CaScCu2Ge2 (P-3m1); SevenNet-0 (machine-learned potential); cell volume (6 atoms) 111.0 Å³
BaSr4O5 (I4/mmm); r2SCAN meta-GGA; cell volume 361.6 Å³; number of formula units Z 2
Ga4Al3InO12 (R3); GGA-PBE; cell volume (hexagonal axes) 593.7 Å³; number of atoms in the cell 60
ordered AlSb0.125As0.875 (F-43m); r2SCAN meta-GGA; cell volume (64 atoms) 1515 Å³
Pt2Ag (I4/mmm); PET-OMat-S (machine-learned potential); cell volume (6 atoms) 97.24 Å³
HfZr2N3 (P-3m1); GGA-PBE; cell volume 71.96 Å³; number of atoms in the cell 6
Zr2HfNbO8 (I-42m); GGA-PBE; cell volume (Z = 2) 272.6 Å³; volume per atom 11.36 Å³
Na3Fe2O4 (C222_1); r2SCAN meta-GGA; cell volume 465.5 Å³; number of formula units Z 4